Calculated properties

In₂GeTe (110) (space group I-42d), film 9.0 angstroms in thickness by HISS => surface ionization energy 5.10 eV